Simulation summary

With DFT-r2SCAN, we obtain for Ba<sub>2</sub>RhO<sub>4</sub> (space group #139) a cell volume V of 213.6 Å³ and a number of atoms in the cell of 14. Calculations on Pb<sub>8</sub>Ti<sub>7</sub>SnO<sub>32</sub> (space group #42) with DFT-HSE06 yield a conventional cell volume of 2321 Å³, a number of atoms in the cell of 192 and a volume per atom of 12.09 Å³.